r2SCAN+U predicts that F8K2Mn3 (C2/m) has a hole mass (along c) of 3.3 m_e and a hole mass (along b) of 12 m_e.
HSE06 + spin-orbit coupling gives free holes in Cu3S3TeV (R3m) a Seebeck coefficient at 300 K (doping 1e+18 per cm³) of 420 μV/K, a Seebeck coefficient at 300 K (doping 1e+19 per cm³) of 228 μV/K, a Seebeck coefficient at 300 K (doping 1e+20 per cm³) of 84 μV/K and a Seebeck coefficient at 300 K (doping 1e+21 per cm³) of 47 μV/K.
r²SCAN gives MoNi4Pd (F-43m) a magnetisation of 0.18 T and a spin polarisation at Fermi level of 7 %.
r²SCAN gives Sr2TiSi2O8 (P4bm) a nearest neighbours (Si–O) of 1.59 Å, a nearest neighbours (Ti–O) of 1.69 Å and a nearest neighbours (Sr–O) of 2.60 Å.
PBEsol+DMFT at 600 K with a fixed double counting, paramagnetic gives Mn8SiV7 (Pm-3m) (double counting: fixed, bands: pbesol, kelvin: 600) a paramagnet's gap by DMFT of 0.0 eV, a mass enhancement by DMFT of 1.45, an electronic heat capacity coefficient γ by DMFT, per formula unit of 44.3 mJ/(mol K²), a paramagnet's largest lasting local moment along one axis by DMFT of 0.30 μB and a largest instantaneous local moment along one axis by DMFT of 2.02 μB.
r²SCAN gives InRh3V2 (P4/mmm) an electrons per atom (filled shells, V 3d) of 3.7, a band centre from the Fermi level (filled shells, V 3d) of -2.33 eV, an electrons per atom (filled shells, Rh 4d) of 8.3, a band centre from the Fermi level (filled shells, Rh 4d) of -3.13 eV, an electrons per atom (filled shells, In 5s) of 1.0 and a band centre from the Fermi level (filled shells, In 5s) of -6.89 eV.
r2SCAN+U predicts that CoO3Sr (R-3m) has a formation energy of -1.86 eV/atom.
GGA-PBEsol gives B19 AuCd a density of states within about 0.4 eV of the Fermi level of 0.286 states/eV per atom and a highest zone-centre vibration of the computed cell of 155.9 cm⁻¹.